When unstrained ZnS (phase not stated) is measured, the electronic permittivity is 5.13 and the refractive index is 2.36 (optical region). Within r2SCAN, 4H-ZnS (-1% strain applied along the [11-20] axis) is found to have a minimum optical phonon frequency ω_min at the Γ point (imaginary modes negative) of 56.51 cm-1, an average high-frequency dielectric constant of 5.412 and a long-wavelength refractive index n_∞ averaged over polarisation directions of 2.326.
Within r²SCAN+U+rVV10, TlCoCrCl6 in No. 5 is found to have an energy above hull (E_hull) of 41 meV atom⁻¹, a mass density of 3.73 g/cm³ and a heat of formation with spin-orbit effects included of -1.204 eV/atom.
Within HSE06+D3(BJ), cinnabar-type HgO (under biaxial strain of +4.5% in the (11-20) plane, other dimensions fixed) is found to have a calculated direct band gap of 3.091 eV, an E(ε) − E(0) of 14.37 meV atom⁻¹ and an average in-plane normal stress (+ tensile, − compressive) of 2.752 GPa.
Within r2SCAN, MgBeSe2 in No. 8 is found to have an atomic volume of 21.4 Å³ per atom.
Within the study of doping limits (r²SCAN+rVV10, against HSE06's band edges), Y2Se2S in Pnma is found to have a p-type doping limit relative to the valence band maximum of -0.13 eV and an n-type pinning energy below the CBM of -1.15 eV.
Mg5Rh4Au in P4/mmm was studied in r2SCAN, where its L* equals 83, its CIE a* equals 0.00, its color parameter b* equals 2 and its C* (CIELAB color) equals 2.
Within r2SCAN, Ca6ZrO8 in No. 225 is found to have a lattice thermal conductivity κ_a at room temperature from r2SCAN BTE calculations of 7.44 W m-1 K-1, a κ_ph(300 K) parallel to b from the Peierls–Boltzmann equation at the r²SCAN level of 7.44 W m-1 K-1, a c-axis lattice thermal conductivity at room temperature from the Boltzmann transport equation with r2SCAN of 7.44 W m-1 K-1, a thermal-conductivity-weighted median phonon mean free path at room temperature from r2SCAN BTE calculations of 63.3 nm, a lattice contribution to the thermal conductivity at room temperature (directional average, single isotope per element, r2SCAN + BTE) of 7.55 W m-1 K-1 and a four-phonon scattering fraction for heat-carrying modes at room temperature from the Boltzmann transport equation with r2SCAN of 4.2 %.
Within r2SCAN, Y2Ni4ZnGa3 in No. 115 is found to have a magnetic moment per atom of 0.00 Bohr magnetons per atom.
Within r²SCAN+rVV10, Tl2ZrI2Cl4 in C2/m is found to have a calculated minimum direct energy gap of 2.86 eV and a calculated electronic band gap E_g with SOC included of 2.48 eV.
Within r2SCAN, Ti4CuC3 in P63/mmc is found to have a magnetic moment per atom of 0.06 Bohr magnetons per atom.
Within PBEsol, BeCd3SeTe3 in No. 25 is found to have a minimum optical phonon frequency ω_min at the Γ point (imaginary modes negative) of 27.11 cm-1.
C12H14N4O4 in No. 2 was studied in r²SCAN+rVV10 shifted to the HSE06 gap, where its calculated energy difference ΔE (absorption onset minus band gap) equals 0.04 eV, its photon energy hν at the 10 per micron onset of direct absorption equals 2.73 eV, its direct absorption coefficient at 589 nm equals 0.00 per μm and its photovoltaic efficiency limit of a 0.5 μm film from direct optical transitions equals 10.5 %.